Computed values

Interstitial Se in Mg3Te2Se in Cc was studied in r2SCAN+rVV10 with HSE06 band edges, where its zero phonon line (hole capture at charge -2) equals 2.25 eV, its relaxation energy (hole capture at charge -2) equals 0.59 eV, its mean phonon energy (hole capture at charge -2) equals 21 meV, its lower bound on the Huang Rhys factor (hole capture at charge -2) equals 28.6, its classical barrier to nonradiative capture (hole capture at charge -2) equals 1.18 eV and its emission peak if radiative (hole capture at charge -2) equals 1.67 eV.

S replacing Br in Br6 K2 Se1 in P4/mnc, no. 128 (site 4e at 0 0 0.24) was studied in r2SCAN+rVV10 with HSE06 band edges, where its zero phonon line (electron capture at charge 0) equals 1.32 eV, its relaxation energy (electron capture at charge 0) equals 0.97 eV, its mean phonon energy (electron capture at charge 0) equals 20 meV, its lower bound on the Huang Rhys factor (electron capture at charge 0) equals 49.7 and its classical barrier to nonradiative capture (electron capture at charge 0) equals 0.03 eV.

Within r2SCAN with HSE06 band edges, Zr on Y's site in Sr2YAg5S6 in C2/m (remark: further charges may be stable) is found to have a zero phonon line (hole capture at charge 0) of 1.56 eV, a relaxation energy (hole capture at charge 0) of 0.38 eV, a mean phonon energy (hole capture at charge 0) of 29 meV, a lower bound on the Huang Rhys factor (hole capture at charge 0) of 13.0, a classical barrier to nonradiative capture (hole capture at charge 0) of 0.91 eV and an emission peak if radiative (hole capture at charge 0) of 1.18 eV.

Within r2SCAN with HSE06 band edges, Ca on the Sn site in Ca1 O3 Sn1 in Pnma, no. 62 (remark: further charges may be stable) is found to have a zero phonon line (electron capture at charge -1) of 2.46 eV, a relaxation energy (electron capture at charge -1) of 1.18 eV, a mean phonon energy (electron capture at charge -1) of 54 meV, a lower bound on the Huang Rhys factor (electron capture at charge -1) of 21.8, a classical barrier to nonradiative capture (electron capture at charge -1) of 0.35 eV and an emission peak if radiative (electron capture at charge -1) of 1.28 eV.

O replacing As in Ag1 Al3 As2 Se2 in P4̄m2, no. 115 was studied in r2SCAN with HSE06 band edges, where its zero phonon line (hole capture at charge 0) equals 1.21 eV, its relaxation energy (hole capture at charge 0) equals 0.51 eV, its mean phonon energy (hole capture at charge 0) equals 32 meV, its lower bound on the Huang Rhys factor (hole capture at charge 0) equals 16.0, its classical barrier to nonradiative capture (hole capture at charge 0) equals 0.24 eV and its emission peak if radiative (hole capture at charge 0) equals 0.70 eV.

Interstitial La in hexagonal La2O3 in P-3m1 was studied in r2SCAN with HSE06 band edges (remark: further charges may be stable), where its zero phonon line (hole capture at charge +2) equals 3.96 eV and its mean phonon energy (hole capture at charge +2) equals 54 meV.

Within r2SCAN with HSE06 band edges, Sb replacing Ge in Be1 Ge1 N2 in Pna2₁, no. 33 (remark: further charges may be stable) is found to have a zero phonon line (hole capture at charge -1) of 3.70 eV, a relaxation energy (hole capture at charge -1) of 1.28 eV, a mean phonon energy (hole capture at charge -1) of 60 meV, a lower bound on the Huang Rhys factor (hole capture at charge -1) of 21.5, a classical barrier to nonradiative capture (hole capture at charge -1) of 1.14 eV and an emission peak if radiative (hole capture at charge -1) of 2.42 eV.

Within r2SCAN+rVV10 with HSE06 band edges, As replacing S in P2 S7 in P2₁/c, no. 14 (site 4e at 0.4 0.74 0.66) is found to have a zero phonon line (hole capture at charge -1) of 1.91 eV, a relaxation energy (hole capture at charge -1) of 0.29 eV, a mean phonon energy (hole capture at charge -1) of 47 meV, a classical barrier to nonradiative capture (hole capture at charge -1) of 2.28 eV, an emission peak if radiative (hole capture at charge -1) of 1.62 eV and an emission width at 300 K (hole capture at charge -1) of 0.32 eV.